First-principles data

Calculations on ScNb₄Fe₅ (space group P4/mmm) with MACE-MPA-0 (machine-learned potential) yield a unit cell volume of 146.3 Å³ and a number of formula units Z of 1.

Calculations on HfTaC (space group R3m) with DFT (LDA) yield a unit cell volume (hexagonal axes) of 129.6 Å³ and a number of formula units Z of 3.

With MS2, we obtain for NdWN3 (space group R3c) a unit cell volume (hexagonal axes) of 373.5 Å³ and a number of atoms in the cell of 30.

With r2SCAN+D3(BJ), we obtain for In₄TeSeS₂ (space group Cm) a conventional cell volume of 478.5 Å³ and a number of atoms in the cell of 16.

With DFT-PBE, we obtain for Ta3WB3C (space group Cmcm) a volume of the conventional unit cell of 355.5 Å³ and a number of atoms in the cell of 32.

With hybrid DFT (HSE06), we obtain for GaIn₃N₄ (space group Imm2) a volume of the unit cell of 222.5 Å³ and a number of atoms in the cell of 16.

Calculations on LiAgCl₂ (space group P4/mmm) with MACE-MPA-0+D3(BJ) (machine-learned potential) yield a unit cell volume (4 atoms) of 78.08 Å³.

With r2SCAN+rVV10, we obtain for SrCaMnSe₃ (space group Pnma) a unit cell volume (Z = 4) of 613.9 Å³.

Calculations on CsCl-type RuSi (space group Pm-3m) with DFT (LDA) yield a unit-cell volume of 24.22 Å³ and a number of formula units Z of 1.

With r2SCAN+rVV10, we obtain for CsO₃ (cesium ozonide) (space group P2₁) a unit-cell volume of 150.2 Å³ and a number of atoms in the cell of 8.

Calculations on wurtzite lithium chloride with PET-OMat-S (machine-learned potential) yield a conventional cell volume (4 atoms) of 83.57 Å³ and a volume per atom of 20.89 Å³.

With DFT (r2SCAN), we obtain for BaSrPt₂Ge₆ (space group Amm2) a unit cell volume (20 atoms) of 422.9 Å³ and a volume per atom of 21.15 Å³.

With PET-MAD-S 1.6 (machine-learned potential), we obtain for Au₂Cu₂InSn (space group I4mm) a cell volume of 215.4 Å³ and a number of formula units Z of 2.

Calculations on phi-AgIn2 (space group I4/mcm) with PET-OMAD-S (machine-learned potential) yield a conventional cell volume of 260.9 Å³ and a number of formula units Z of 4.

With DFT-PBEsol, we obtain for CsBrI₆ (space group C2/m) a unit cell volume (16 atoms) of 735.4 Å³ and a volume per atom of 45.96 Å³.

With PET-OMAD-S (machine-learned potential), we obtain for CsHS (space group R3m) a conventional cell volume (hexagonal axes) of 267.2 Å³ and a number of formula units Z of 3.

With HSE06+D3, we obtain for Sb2STe2 (space group R-3m) a cell volume V (hexagonal axes, Z = 3) of 439.4 Å³.

With DFT-PBEsol, we obtain for Ni3Si5P (space group P3m1) a unit cell volume (Z = 1) of 118.8 Å³.

Calculations on Bi₂S₂BrI (space group Pmm2) with HSE06+D3 yield a unit cell volume (6 atoms) of 203.7 Å³.

Calculations on FeScO₃ (space group Pnma) with DFT (r2SCAN) yield a cell volume (Z = 4) of 204.6 Å³.

With DFT (r2SCAN), we obtain for pyrochlore Ca₂Ir₂O₇ a cell volume V of 1058 Å³ and a number of atoms in the cell of 88.

With DFT (LDA), we obtain for Ga₂Si₂O₇ (space group Fd3̄m) a cell volume (Z = 8) of 746.6 Å³.

Calculations on Pd₃Zn (space group Cmmm) with DFT-PBEsol yield a unit cell volume (8 atoms) of 113.6 Å³.

Calculations on EuGa2H8 (space group I-4) with DFT (r2SCAN) yield a volume of the conventional unit cell of 278.3 Å³ and a number of formula units Z of 2.